Q: What does r²SCAN give for ZnMn₄Ta (space group F4̄3m, cubic)?
A: The C11 is 225 GPa, the C12 is 73.2 GPa and the C44 is 98.6 GPa.

Q: What does r²SCAN give for Sc4MgZnAl2 (space group R-3m)?
A: The R at λ = 450 nm is 54 %, the R at λ = 550 nm is 56 %, the R at λ = 633 nm is 58 % and the R at λ = 650 nm is 58 %.

Task: estimate the HSE06 with spin–orbit coupling result for electrons in ZnSc2S4 (space group Fd-3m).
Answer: absolute Seebeck coefficient S(T = 600 K) at doping level N = 1e+18 cm⁻³ -436 uV/K, absolute Seebeck coefficient S(T = 600 K) at doping level N = 1e+19 cm⁻³ -243 uV/K and absolute Seebeck coefficient S(T = 600 K) at doping level N = 1e+20 cm⁻³ -89 uV/K

Q: What does r²SCAN give for Pt₄Sc₃Ca₂ (space group P2₁/c, monoclinic)?
A: The density of states at the Fermi level with spin-orbit coupling is 0.56 per eV per atom and the cohesion energy calculated with SO coupling is 5.21 eV atom⁻¹.

Q: What does HISS give for NiCuBi2 (space group P-3m1)?
A: The theoretical band gap Eg is 0.00 eV.

Task: estimate the r²SCAN+rVV10 result for V_Ag× in Bi₂AgCa (space group P4/nmm, tetragonal).
Answer: vacancy-induced Δμ_tot 0.00 μB

Task: estimate the r²SCAN result for CdLu₂S₄ (space group Fd3̄m, cubic).
Answer: ηQ(S) 0.00, magnitude of e²qQ/h at the S site 9.00 MHz and highest ν_NQR(S) 4.50 MHz

Q: What does r²SCAN+rVV10 give for Sr₃GeS₄ (space group Pmm2, orthorhombic)?
A: The E_form is -1.88 eV atom⁻¹.